Formula & Symmetry & System & Method & Cubic force at classical thermal amplitudes (% of harmonic) & Percent of heat-carrying phonon scattering due to four-phonon processes & 100 × κC/(κP + κC) \\
\hline
SnGeMoO6 & P42nm & at 600 K & r2SCAN meta-GGA & 19 & 5 & 18 \\